First-principles data

GGA-PBEsol predicts that Pd3Si2 [R-3m] has a cell volume (hexagonal axes) of 210.7 Å³ and a number of formula units Z of 3.